Computed values

| Formula | Space group | Functional | Result |
|---|---|---|---|
| Fe6RuAl8 | P4/mmm, tetragonal | r2SCAN meta-GGA | volume of the unit cell (Z = 1) 199.8 Å³ |
| In4ZrTe4 | P-1, triclinic | PET-OMAD-S+D3(BJ) (machine-learned potential) | volume of the unit cell (9 atoms) 249.5 Å³ |
| Rh4As4SeS3 | Cm | MACE-MPA-0+D3(BJ) (machine-learned potential) | volume of the unit cell 411.1 Å³; number of formula units Z 2 |
| CaMgH4 | P2_1/m, monoclinic | MACE-MPA-0 (machine-learned potential) | volume of the unit cell 129.9 Å³; number of atoms in the cell 12; volume per atom 10.82 Å³ |
| Ba2ZnF6 | P-3m1, trigonal | WC | volume of the unit cell 128.9 Å³; number of atoms in the cell 9 |
| beta-GeS2 | P2_1/c, monoclinic | r2SCAN0 | volume of the unit cell (Z = 16) 1341 Å³ |
| MgAuInSe2 | I4/mmm, tetragonal | r2SCAN+rVV10 | volume of the unit cell 427.4 Å³; number of atoms in the cell 20 |
| Ir4Cd2B3 | Amm2 | r2SCAN+rVV10 | volume of the unit cell (Z = 2) 232.0 Å³ |
| AuScW2O8 | P2/c, monoclinic | r2SCAN meta-GGA | volume of the unit cell 294.7 Å³; number of formula units Z 2 |
| CuAl3 | Cmmm | EAM (force field) | volume of the unit cell 124.1 Å³; number of formula units Z 2 |
| BaCu4P2 | P2/m, monoclinic | DFT (PBEsol) | volume of the unit cell (Z = 1) 116.9 Å³; volume per atom 16.70 Å³ |
| Sr2Zn3Ge5 | P-4m2, tetragonal | PET-MAD-S 1.6 (machine-learned potential) | volume of the unit cell 211.0 Å³; number of formula units Z 1 |
| InAl3N4 | Amm2 | DFT-LDA | volume of the unit cell 182.0 Å³; number of atoms in the cell 16 |
| Y5Sc3O4 | C2, monoclinic | HSE12 | volume of the unit cell 441.7 Å³; number of atoms in the cell 24; volume per atom 18.41 Å³ |
| Cs4BiTaBr12 | P-3m1, trigonal | PET-MAD-S 1.6+D3(BJ) (machine-learned potential) | volume of the unit cell 650.9 Å³; number of formula units Z 1 |
| A15 Nb3Ge | Pm-3n, cubic | r2SCAN meta-GGA | volume of the unit cell 136.3 Å³; number of formula units Z 2 |
| SiSn | P-3m1, trigonal | GFN1-xTB (tight binding) | volume of the unit cell 323.6 Å³; number of atoms in the cell 12; volume per atom 26.97 Å³ |
| Sc3NiIr2 | Cmmm, orthorhombic | r2SCAN meta-GGA | volume of the unit cell 195.8 Å³; number of formula units Z 2; volume per atom 16.32 Å³ |
| Bi3HfTiTa11O36 | P1 | r2SCANh | volume of the unit cell (52 atoms) 672.4 Å³ |
| NaGe6As6 | C2/m, monoclinic | r2SCAN meta-GGA | volume of the unit cell 627.6 Å³; number of formula units Z 2; volume per atom 24.14 Å³ |
| TaSeS3 | P-1, triclinic | r2SCAN+rVV10 | volume of the unit cell 223.4 Å³; number of formula units Z 2 |
| Mg8Ag6AlSn | I4/mmm | DFT (PBEsol) | volume of the unit cell 594.7 Å³; number of atoms in the cell 32 |
| NaLuS2 | R-3m, rhombohedral | revPBE | volume of the unit cell (hexagonal axes) 274.1 Å³; number of atoms in the cell 12 |
| Nb2C | P-3m1 | HSE03 | volume of the unit cell 41.77 Å³; number of formula units Z 1 |
| MnFeSn | Pnma, orthorhombic | r2SCAN meta-GGA | volume of the unit cell 194.8 Å³; number of formula units Z 4 |
| MgV2O5 | Cmcm, orthorhombic | PBE+U | volume of the unit cell 424.3 Å³; number of formula units Z 4 |
| AgBi2NbO6 | P2_1/c, monoclinic | r2SCAN meta-GGA | volume of the unit cell 294.4 Å³; number of formula units Z 2 |
| NbCo | Pmma, orthorhombic | DFT (PBEsol) | volume of the unit cell (4 atoms) 54.64 Å³; volume per atom 13.66 Å³ |
| Pb3SeTe2 | Pmmn | DFT (PBEsol) | volume of the unit cell 381.0 Å³; number of atoms in the cell 12 |
| Pt4CoCu5 | C2/m, monoclinic | SevenNet-l3i5 (machine-learned potential) | volume of the unit cell (20 atoms) 265.7 Å³; volume per atom 13.28 Å³ |
| ZnCd3S3Se | Cm, monoclinic | DFT (PBEsol) | volume of the unit cell 386.1 Å³; number of formula units Z 2 |
| Ge2Te2Se | Cmc2_1, orthorhombic | r2SCAN+rVV10 | volume of the unit cell (20 atoms) 523.0 Å³ |